## Fe2MoPt3 in No. 123, (110) surface, 3.8 Å thick
PBEsol+SOC results
net magnetic moment: 1.17 μB/atom

## InBr2I in P-1, at 2 GPa
PET-OMat-S+D3(BJ) (machine-learned potential) results
volume: 31.9 Å³/atom

## ordered Mg0.5Zn0.5Se0.5S0.5 in No. 160, substitutional nitrogen on the selenium site (N_Se)
r2SCAN with HSE06 band edges results
remark: further charges may be stable
transition level above valence band (0/-1): 0.40 eV
transition level below conduction band (0/-1): 2.62 eV

## C3Fe7 in No. 62, dilute-limit Cu incorporation
r²SCAN results
remark: it replaces Fe; with a chemical potential of 0.0 eV for the replaced atom
heat of solution from its element: 0.79 eV

## interface of MgSe1−xTex (x = 0.9375) with HgxMg1−xTe (x = 0.375) (substrate: Hg0.6875Zn0.3125Te(001))
HSE06 + SOC results
electron barrier from the first layer into the second: -0.920 eV
hole barrier from the first layer into the second: -0.553 eV
calculated first layer's gap: 2.92 eV
calculated second layer's gap: 1.45 eV

## K2CoCl2F4 in C2/m
r2SCAN+U results
electron density of states mass: 4.1 m_e
effective density of conduction states at 300 K: 2.1e+20 per cm³
distance to the next conduction band of its spin: 0.24 eV
hole mass: 12 m_e
hole density of states mass: 9.9 m_e
effective density of valence states at 300 K: 7.8e+20 per cm³

## AsInSe3 in No. 36, vacant arsenic site (Va_As), growth conditions giving the lowest defect formation energy
r2SCAN+rVV10 with HSE06 band edges results
remark: further charges may be stable
formation energy with Fermi level at valence band top (charge +1): 0.80 eV
formation energy with Fermi level at valence band top (charge 0): 1.80 eV
formation energy with Fermi level at valence band top (charge -1): 2.03 eV
formation energy with Fermi level at valence band top (charge -3): 2.66 eV

## Sr2Ti6O13 in C2/m
r2SCAN+U results
net magnetic moment: 0.00 μB/atom

## GaHfPd in No. 190
r²SCAN results
quadrupole coupling size (Ga): 15.4 MHz
highest NQR line (Ga): 8.74 MHz

## AgCu3 in No. 129
r²SCAN results
highest mode slope: 3.5 cm-1/GPa
highest mode Gruneisen parameter: 1.98
least Gruneisen parameter of modes from 50 cm-1: 1.94
bulk modulus: 140 GPa

## ordered CuIn0.5Ga0.5TeSe in No. 5, holes
HSE06 + SOC results
Seebeck coefficient at 600 K (doping 1e+18 per cm³): 530 μV/K
Seebeck coefficient at 600 K (doping 1e+19 per cm³): 338 μV/K
Seebeck coefficient at 600 K (doping 1e+20 per cm³): 180 μV/K
Seebeck coefficient at 600 K (doping 1e+21 per cm³): 79 μV/K

## beta-gallium(III) oxide in No. 12, calcium-lithium pair (Ca_Ga–Li_i)
HSE06 results
binding energy (positive if they attract) (Fermi level at the host's own trapped hole's level): 0.10 eV
binding energy (positive if they attract) (Fermi level at mid-gap): 0.58 eV
binding energy (positive if they attract) (Fermi level at the conduction band's bottom): 0.58 eV
binding energy (positive if they attract) (between neutral defects): 4.00 eV